{"compound": "γ-SeO2", "space_group": "Pmc21", "method": "r²SCAN+rVV10", "conventional cell volume (Z = 8) [Å³]": 333.6}
{"compound": "Ti2WAl2", "space_group": "P4/mbm, tetragonal", "method": "vdW-DF2", "conventional cell volume [Å³]": 167.6, "number of atoms in the cell": 10}
{"compound": "Ca2Cu", "space_group": "Pnma, orthorhombic", "method": "r²SCAN+rVV10", "conventional cell volume (12 atoms) [Å³]": 361.2, "volume per atom [Å³]": 30.10}
{"compound": "NbTaC2", "space_group": "R-3m", "method": "PET-OMat-S (machine-learned potential)", "conventional cell volume (hexagonal axes, 12 atoms) [Å³]": 136.0}
{"compound": "Zn3Ga2Se6", "space_group": "R3", "method": "r²SCAN", "conventional cell volume (hexagonal axes, Z = 3) [Å³]": 790.0, "volume per atom [Å³]": 23.94}
{"compound": "BaTeO4", "space_group": "I41/a, tetragonal", "method": "SevenNet-0 (machine-learned potential)", "conventional cell volume [Å³]": 430.7, "number of formula units Z": 4}
{"compound": "Nb2RuIrO8", "space_group": "Imm2, orthorhombic", "method": "LDA", "conventional cell volume (Z = 2) [Å³]": 261.1}
{"compound": "rutile-type VF2", "method": "PBEsol", "conventional cell volume (6 atoms) [Å³]": 72.32, "volume per atom [Å³]": 12.05}